Simulation summary

compound	space group	theory	atomic volume [Å³/atom]
hexagonal hafnium disulfide	P6₃mc, #186	r2SCAN+rVV10	22.5
tetragonal Ac₂CdO₄	I4/mmm, #139	DFT-r2SCAN	17.0
monoclinic SnHSI	C2/m, #12	optB86b-vdW	25.0
orthorhombic TaMo₃	Cmmm, #65	PET-MAD-S 1.6 (machine-learned potential)	16.3
MgWTcO6	P-421m	r2SCAN+U	11.0
orthorhombic Na₃CrO₄	Pmn2₁, #31	DFT-PBE	15.2
monoclinic LiBS₂O₈	Pc, #7	DFT-r2SCAN	12.7
CuAu-ordered Ga₀.₅Al₀.₅N	-	DFT-PBEsol	10.9